DFT results

compound & space group & functional & result \\
\hline
FeAuF6 & R-3 & r²SCAN & unit-cell volume (hexagonal axes) 327.2 Å³; number of atoms in the cell 24 \\
Yb2Ti2O7 & Fd-3m & GGA-PBE & conventional cell volume (Z = 8) 1036 Å³ \\